When lithium neodymium sulfide (LiNd₂S₃) (C2/m) is calculated with r²SCAN, the photon-energy span of the optically clear window above the lowest-lying plasmon mode is 0.00 eV, the energy width of the hyperbolic regime is 0.00 eV, the CIELAB chroma is 18, the L* value is 34, the colour coordinate a* is -2 and the b* value is -18.

We ran r2SCAN+D4 on Y2NCl2 (P-3m1) and found that its photon-energy span of the optically clear window above the lowest-lying plasmon mode is 0.00 eV, its energy width of the hyperbolic regime is 1.11 eV, its CIELAB chroma is 21, its L* value is 46, its colour coordinate a* is 20 and its b* value is -7.

When La₂SI₂ (R3̄m) is calculated with r²SCAN, the photon-energy span of the optically clear window above the lowest-lying plasmon mode is 0.00 eV, the energy width of the hyperbolic regime is 0.88 eV, the CIELAB chroma is 18, the L* value is 54, the colour coordinate a* is 3 and the b* value is 17.